First-principles data

[r²SCAN+U] HfMnF6 [R-3]: mean onsite force constant of the manganese atoms = 165 N/m, mean onsite force constant of the hafnium atoms = 502 N/m, mean onsite force constant of the fluorine atoms = 123 N/m
[r²SCAN] CuMgMo2N3 [Pm]: formation energy per atom = -0.72 eV atom⁻¹